Computed values

## spinel Zn2SiO4
PBE0 results
band gap by PBE0: 5.32 eV
observed: Zn2SiO4 (willemite, R-3): band gap = 5.4 eV